Task: estimate the HSE result for monoclinic NH₄NiGa₂(PO₄)₃·2H₂O (space group C2/c, No. 15).
Answer: sizes of the largest moments within atomic spheres (Ni) 1.74 μB

Q: What does HSE give for tetragonal Cr1 F6 K1 Rb2 (space group I4/m, No. 87)?
A: The sizes of the largest moments within atomic spheres (Cr) is 2.43 μB.

Q: What does HSE give for monoclinic Br4 Cd1 Mn1 (space group P2/m, No. 10)?
A: The sizes of the largest moments within atomic spheres (Mn) is 4.58 μB.

Task: estimate the HSE result for monoclinic Co3 Gd1 O6 (space group C2/m, No. 12).
Answer: sizes of the largest moments within atomic spheres (Gd) 6.87 μB

Q: What does HSE give for triclinic CuC₃N₇H₄ (space group P-1, No. 2)?
A: The sizes of the largest moments within atomic spheres (Cu) is 0.67 μB.

Q: What does HSE give for monoclinic KNi₂(SeO₄)₂(OH)·H₂O (space group Cm, No. 8)?
A: The sizes of the largest moments within atomic spheres (Ni) is 1.72 μB.

Q: What does HSE give for tetragonal Ce1 Na1 O4 Ti1 (space group P4/nmm, No. 129)?
A: The sizes of the largest moments within atomic spheres (Ce) is 0.94 μB.

Q: What does HSE give for Ca3MoN3 (space group Cmcm)?
A: The sizes of the largest moments within atomic spheres (Mo) is 0.33 μB.

Task: estimate the HSE result for Ba3MgRh2O9 (space group P63/mmc).
Answer: sizes of the largest moments within atomic spheres (Rh) 0.89 μB and sizes of the largest moments within atomic spheres (O) 0.25 μB

Q: What does HSE give for trigonal Cl6 Mn1 Pb1 V1 (space group P-31c, No. 163)?
A: The sizes of the largest moments within atomic spheres (Mn) is 4.50 μB and the sizes of the largest moments within atomic spheres (V) is 2.50 μB.

Q: What does HSE give for LiNiF4 (space group P21/c)?
A: The sizes of the largest moments within atomic spheres (Ni) is 0.90 μB.

Q: What does HSE give for Ba2ZrIrO6 (space group Fm-3m)?
A: The sizes of the largest moments within atomic spheres (Ir) is 0.48 μB.

Q: What does HSE give for triclinic Fe2 H1 Na1 O8 P2 (space group P-1, No. 2)?
A: The sizes of the largest moments within atomic spheres (Fe) is 3.36 μB.

Task: estimate the HSE result for rhombohedral Cl8 Co2 Tl1 Y1 (space group R-3, No. 148).
Answer: sizes of the largest moments within atomic spheres (Co) 2.57 μB

Q: What does HSE give for Sr4CoMn2O9 (space group P1)?
A: The sizes of the largest moments within atomic spheres (Co) is 2.62 μB and the sizes of the largest moments within atomic spheres (Mn) is 2.57 μB.

Q: What does HSE give for monoclinic Fe1 O6 P2 Tl2 (space group C2/m, No. 12)?
A: The sizes of the largest moments within atomic spheres (Fe) is 3.50 μB.

Q: What does HSE give for UZr4N5 (space group I4/m)?
A: The sizes of the largest moments within atomic spheres (U) is 1.16 μB.

Q: What does HSE give for triclinic Ag2 Au1 F6 Zn1 (space group P-1, No. 2)?
A: The sizes of the largest moments within atomic spheres (Au) is 0.56 μB.

Task: estimate the HSE result for triclinic F6 Hg1 Re1 (space group P-1, No. 2).
Answer: sizes of the largest moments within atomic spheres (Re) 0.85 μB and sizes of the largest moments within atomic spheres (Hg) 0.35 μB

Task: estimate the HSE result for rhombohedral Ni1 O6 Pt1 Sr3 (space group R-3c, No. 167).
Answer: sizes of the largest moments within atomic spheres (Ni) 1.72 μB

Task: estimate the HSE result for LiCuRuF6 (space group Pc).
Answer: sizes of the largest moments within atomic spheres (Cu) 0.82 μB and sizes of the largest moments within atomic spheres (Ru) 0.65 μB

Q: What does HSE give for triclinic F6 Fe1 Nb1 (space group P-1, No. 2)?
A: The sizes of the largest moments within atomic spheres (Fe) is 3.46 μB and the sizes of the largest moments within atomic spheres (Nb) is 0.48 μB.

Q: What does HSE give for monoclinic Cu₂(NO₃)₄·5H₂O (space group C2/c, No. 15)?
A: The sizes of the largest moments within atomic spheres (Cu) is 0.78 μB.

Q: What does HSE give for Pm5Re2O12 (space group C2/m) (remark: 4f moments left out)?
A: The sizes of the largest moments within atomic spheres (Re) is 0.81 μB and the sizes of the largest moments within atomic spheres (O) is 0.11 μB.